Calculated properties

Within r²SCAN, ZnAg₂SiO₄ [I-4, no. 82] is found to have an rms displacement of O along c at 298 K of 0.126 Å and an rms vibrational amplitude of oxygen in a direction perpendicular to c at 298 K of 0.114 Å. Within r2SCAN+rVV10, the (100) face of La₃Ge₃Cl₂ [C2/m, no. 12] (Cl termination above Cl and La) is found to have a work function Φ of 4.42 eV. Within r2SCAN+rVV10, C₁₄H₁₂N₂O₄S [P2₁, no. 4] is found to have a hole eff. mass (a direction) of 4.0 m₀ and a hole effective mass along the b axis of 24 m₀. VPu₂Tl₃Se₆ [C2/m, no. 12] was studied in r2SCAN+rVV10, where its avg. Bader charge (Tl) equals 0.55 e, its avg. Bader charge (Pu) equals 1.72 e, its avg. Bader charge (V) equals 1.32 e and its avg. Bader charge (Se) equals -1.07 e. PtPd₅ [P-6m2, no. 187] was studied in r²SCAN, where its calculated band gap with SOC equals 0.00 eV. Mo₂MgO₄ [Fd-3m, no. 227] was studied in r2SCANh, where its calculated band gap E_g equals 2.49 eV. SnBaI₄ [C2/m, no. 12] was studied in r2SCAN+rVV10, where its E above hull equals 66 meV per atom, its energy of cohesion equals 3.16 eV/atom, its mass per unit volume equals 4.60 g/cc and its formation energy with SOC equals -1.225 eV/atom. Electrons as charge carriers in strontium hydride iodide [P4/nmm, no. 129] was studied in HSE06 + SOC, where its max. power factor/τ (T = 300 K) equals 7.3 ×10¹⁰ W/(m K² s), its max. power factor/τ (T = 600 K) equals 24 ×10¹⁰ W/(m K² s) and its max. power factor/τ (T = 900 K) equals 48 ×10¹⁰ W/(m K² s). Within r²SCAN, Rh₃Dy₂Si₅ [Ibam, no. 72] is found to have a dysprosium 5d density of states at the Fermi energy per eV per dysprosium atom of 0.47, a rhodium 4d density of states at the Fermi energy per eV per rhodium atom of 0.38 and a silicon 3p density of states at the Fermi energy per eV per silicon atom of 0.25. AlAu₆Ru [P4/mmm, no. 123] was studied in PBEsol+DMFT, where its max. long-lived d moment (PM state) equals 0.688 μB, its largest instantaneous d-electron local moment equals 1.661 μB and its quasiparticle mass enhancement 1/Z equals 1.567. LaMg3As3 [P63/mmc] was studied in r2SCAN and r2SCAN+rVV10 (remark: has imaginary modes), where its high-frequency dielectric constant ε_∞ equals 8.85, its refractive index equals 2.98, its birefringence equals 0.081, its reflectivity below the band gap equals 0.247, its α_el equals 30.5 Å³ per formula unit and its highest polar LO phonon frequency equals 360 cm-1. Electrons as charge carriers in calcium thiogallate [Cccm, no. 66] was studied in r2SCAN + SOC, where its absolute Seebeck coefficient S(T = 300 K) at doping level N = 1e+18 cm⁻³ equals -467 μV/K, its absolute Seebeck coefficient S(T = 300 K) at doping level N = 1e+19 cm⁻³ equals -281 μV/K and its absolute Seebeck coefficient S(T = 300 K) at doping level N = 1e+20 cm⁻³ equals -139 μV/K. The (0001) face of ZnCaGe [P6₃/mmc, no. 194] (half a plane of Ca termination above ZnGe) was studied in r²SCAN, where its γ_surf equals 0.97 J/m². Within r²SCAN, V₃B₂ [P4/mbm, no. 127] is found to have a modulus of rigidity of 215 GPa and an E-modulus of 509 GPa. Within PBEsol, RhMoZrHf [P4mm, no. 99] (under an applied pressure of 9 GPa) (remark: doubtful: differences from other cells or methods may come from unequal k-meshes, smearings or other settings) is found to have a lowest optical-branch frequency at the BZ center (negative for an imaginary mode) of 103.6 cm-1. LaTiPt2Ge2 [P-3m1] was studied in PBEsol (remark: doubtful), where its resistivity ρ at 300 K equals 53.5 uOhm cm.